phonons alone in r2SCAN, at 300 K predicts that orthorhombic Sc4GaS2 (space group Cmcm) has a r2SCAN electron mean free path at 300 K of 2.6 nm.
phonons alone in r2SCAN, at 300 K gives rhombohedral Ni3Be2Si2 (space group R-3m) a r2SCAN electron mean free path at 300 K of 17.4 nm.
phonons alone in r2SCAN, at 300 K predicts that cubic BaNbO3 has a r2SCAN electron mean free path at 300 K of 16.0 nm.
phonons alone in r2SCAN, at 300 K predicts that rhombohedral Sn4As3 (space group R-3m) has a r2SCAN electron mean free path at 300 K of 8.6 nm.